Calculated properties

formula & symmetry & theory & result \\
\hline
NbWN2Br2 & Cm & vdW-DF & cell volume V (Z = 2) 222.8 Å³ \\
HfZrNbN3 & P3m1 & DFT (r2SCAN) & unit cell volume 68.56 Å³; number of atoms in the cell 6 \\
h-BN-type MgO & - & PET-OMat-S (machine-learned potential) & unit-cell volume (Z = 2) 45.55 Å³ \\
Ga$_{6}$InAs$_{7}$ & R3m, #160 & PET-MAD-S 1.6+D3(BJ) (machine-learned potential) & unit cell volume (hexagonal axes, 42 atoms) 976.1 Å³; volume per atom 23.24 Å³ \\
hexagonal NiSe & - & LAK & unit cell volume (Z = 2) 64.30 Å³ \\
Mo$_{2}$W$_{3}$ & Fmmm, #69 & SevenNet-l3i5 (machine-learned potential) & unit cell volume 321.5 Å³; number of formula units Z 4 \\
wakefieldite (VYO$_{4}$) & - & r2SCAN+D3 & unit cell volume 316.8 Å³; number of formula units Z 4; volume per atom 13.20 Å³ \\
WMo$_{5}$ & Cmmm, #65 & EAM (force field) & unit cell volume (Z = 2) 188.6 Å³ \\
rutile-type WO$_{2}$ & - & DFT (PBEsol) & unit cell volume (6 atoms) 66.02 Å³ \\
ordered Hf$_{0.25}$Zr$_{0.75}$Si$_{2}$ & Amm2, #38 & PET-OMAD-S (machine-learned potential) & unit-cell volume 388.8 Å³; number of atoms in the cell 24 \\
Sn$_{2}$Cu$_{2}$Sm & P4/nmm, #129 & DFT (r2SCAN) & volume of the conventional unit cell 205.6 Å³; number of formula units Z 2; volume per atom 20.56 Å³ \\
PtTiSi$_{2}$ & P2$_{1}$/m, #11 & WC & volume of the conventional unit cell (Z = 2) 124.1 Å³ \\
CuRuZrSc & F$\bar{4}$3m, #216 & DFT (PBEsol) & conventional cell volume (16 atoms) 265.0 Å³; volume per atom 16.56 Å³ \\
Li2ZrMoO6 & R3 & CHGNet 0.3.0 (machine-learned potential) & cell volume V (hexagonal axes) 357.0 Å³; number of formula units Z 3; volume per atom 11.90 Å³ \\
Ga$_{5}$Ca & F$\bar{4}$3m, #216 & DFT (PBEsol) & conventional cell volume 471.2 Å³; number of formula units Z 4 \\
Hf$_{2}$CO & R$\bar{3}$m, #166 & DFT (r2SCAN) & unit cell volume (hexagonal axes) 146.5 Å³; number of atoms in the cell 12 \\